Calculated properties

formula	symmetry	case	method	remark	transition level above valence band (+2/0) [eV]	transition level below conduction band (+2/0) [eV]
cubic ordered Mg₀.₂₅Hg₀.₇₅Te	P-43m	V(Te) center	r2SCAN+rVV10 with HSE06 band edges	further charges may be stable	0.39	0.38